Calculated properties

We ran r2SCAN+rVV10 on ZrNI on MgAl2Se4 and found that its binding energy is 13.03 meV/Å², its spacing is 3.677 Å and its interface dipole is 0.024 eV. We ran r2SCAN+rVV10 on a vertical MoSe$_2$/antimonene heterostructure of monolayers and found that its binding energy is 13.98 meV/Å², its spacing is 3.669 Å and its interface dipole is 0.052 eV. We ran r2SCAN+rVV10 on a vertical PtS$_2$/HfSeS heterostructure of monolayers and found that its binding energy is 14.15 meV/Å², its spacing is 3.341 Å and its interface dipole is 0.01 eV.